DFT results

Within HSE06+SOC, hole-type charge carriers in Ba4BiPO (I4mm, #107) is found to have a thermoelectric power (TEP) at 900 K with doping of 1e+18 per cubic centimetre of 343 μV/K, a thermoelectric power (TEP) at 900 K with doping of 1e+19 per cubic centimetre of 334 μV/K, a thermoelectric power (TEP) at 900 K with doping of 1e+20 per cubic centimetre of 159 μV/K and a thermoelectric power (TEP) at 900 K with doping of 1e+21 per cubic centimetre of 57 μV/K.